First-principles data

1. C12H13CuN3O8 (space group P-1): r2SCAN+rVV10 n-type DOS effective mass 15 mₑ, electron effective density of states (Nc) at room temperature 1.4e+21 per cm³, energy separation to the next conduction band of the same spin 0.47 eV, DOS effective mass m*_DOS (holes) 15 mₑ, NV (300 K) 1.4e+21 per cm³, energy separation to the next valence band of the same spin 0.22 eV
2. Ti6RuBi (space group Pm-3), external pressure of 6 GPa: PBEsol+SOC (remark: doubtful: the average over energy may be far from the value at the Fermi level itself, and can even change the other way) DOS near EF (about ±0.2 eV) 1.328 states/eV per atom
3. Mg2Cd2ZnSe5 (space group I-4m2): PBEsol (remark: without LO-TO splitting) maximum zone-center phonon frequency (no LO-TO splitting) 322 cm⁻¹
4. Zn2NI (space group Pnma): r²SCAN Zn–N nearest-neighbor distance 1.89 Å, Zn–I nearest-neighbor distance 2.95 Å
5. InGaAlSb3 (space group Cm), -3% [001] uniaxial strain: r²SCAN ΔE vs. the undeformed cell 4.611 meV/atom, uniaxial stress (+ tensile, − compressive) -1.535 GPa
6. amorphous Al64Hf36 oxide: r2SCAN+rVV10 (remark: a learned potential made the glass) material density 5.945 g/cc, Young's modulus (Y) 154.467 GPa, mean cation coordination number 5.249, average bond length 1.941 Å, ΔE_form -3.414 eV atom⁻¹
7. Mg3Fe2H14 (space group P-4): r²SCAN theoretical minimum vertical gap between the valence and conduction bands 2.72 eV
8. BaCu2Sb2 (space group C2/m): r²SCAN average QTAIM atomic volume of Ba 26.7 Å3, average QTAIM atomic volume of Cu 16.1 Å3, average QTAIM atomic volume of Sb 30.7 Å3
9. Sn3As2Te2S4 (space group R-3m): r2SCAN+SOC (remark: The undoped crystal's own electrons and holes change the coefficient by 10 μV/K or more up to 10¹⁸ per cm³ at 300 K, up to 10¹⁹ at 600 K and up to 10²⁰ at 900 K, and the second set's often at heavier doping and lower temperature too. Those values hang on the gap, and on giving electrons and holes the same relaxation time. r2SCAN usually makes a gap too narrow. HSE06 gives these bands a gap of 0.18 eV) undoped conductivity σ divided by scattering time τ at room temperature 0.27 ×10¹⁸ per Ω m s, undoped conductivity σ divided by scattering time τ at 600 K 1.9 ×10¹⁸ per Ω m s, undoped conductivity σ divided by scattering time τ at 900 K 5.0 ×10¹⁸ per Ω m s
10. Y3Zr (space group P-6m2): r²SCAN Y–Zr nearest-neighbor distance 3.32 Å, Y–Y nearest-neighbor distance 3.55 Å
11. Aem2 Ta3S2(010) grown on P-3m1 SiTe2(01-11): r2SCAN+rVV10 interfacial work of separation 0.348 J m-2, minimum distance across the interface d_min 2.70 Å, work function of the film minus that of the substrate 0.328 eV
12. Na2MoF5 (space group P4/mmm): LDA (remark: not the ground state) lowest optical-branch frequency at the BZ center (negative for an imaginary mode) -139.3 cm⁻¹
13. C18H14BrN (space group P1): r2SCAN+rVV10 conduction-band effective mass 8.50 mₑ
14. perovskite LaWN3, p-type transport: r2SCAN+SOC (remark: The undoped crystal's own electrons and holes change the coefficient by 10 μV/K or more up to 10¹⁸ per cm³ at 900 K, and the second set's often at heavier doping and lower temperature too. Those values hang on the gap, and on giving electrons and holes the same relaxation time. r2SCAN usually makes a gap too narrow. HSE06 gives these bands a gap of 1.91 eV) maximum S²σ/τ at room temperature 17 ×10¹⁰ W/(m K² s), maximum S²σ/τ at 600 K 48 ×10¹⁰ W/(m K² s), maximum S²σ/τ at 900 K 70 ×10¹⁰ W/(m K² s)
15. β-TiCu3: r²SCAN bulk modulus B0 159 GPa
16. C13H19NO5 (space group P2_1): HSE06 theoretical minimum vertical gap between the valence and conduction bands 5.86 eV, theoretical SOC-corrected band gap 5.83 eV
17. WRu4Al3 (space group I4/mmm): r²SCAN cell volume per atom 13.7 Å³/atom
18. Dy2O3 (space group Ia-3), W(i): HSE06 (remark: further charges may be stable; 4f levels left out) E(5+/4+) - E_VBM 1.66 eV, E_CBM - E(5+/4+) 3.83 eV, E(4+/3+) - E_VBM 1.90 eV, E_CBM - E(4+/3+) 3.58 eV, E(3+/2+) - E_VBM 3.16 eV
19. Sr2Pt2In (space group C2/c): r²SCAN bulk modulus B0 68 GPa
20. SrMn(CO3)2 (space group P-31c): r2SCAN+U D_calc 3.58 g/cc, energy relative to competing phases 21 meV/atom
21. La4TiO4Se4 (space group C2/m): r2SCAN+SOC SOC-induced valence-band spin splitting 0.00 meV, valence-band spin-splitting coefficient α 0.00 eV Å, conduction band spin-splitting energy 0.00 meV, conduction-band spin-splitting constant α 0.00 eV Å
22. CsTlPuO4 (space group Imma): r²SCAN convex hull distance ΔE_hull 70 meV/atom, cohesive energy (E_coh) 4.62 eV atom⁻¹, D_calc 7.12 g/cc, formation enthalpy with spin-orbit coupling -2.174 eV atom⁻¹
23. LaYNiPt (space group Amm2): r²SCAN 3d-projected electron count per Ni site in the occupied bands 8.9, mean energy of the filled nickel 3d states measured from the Fermi level -1.61 eV, 5d-projected electron count per Pt site in the occupied bands 9.0, mean energy of the filled platinum 5d states measured from the Fermi level -3.64 eV
24. Pb2CdUS6 (space group R3): r2SCAN+rVV10 shifted to the HSE06 gap no(589 nm) 3.59, refractive index n in the crystallographic c direction at λ = 589 nm 3.39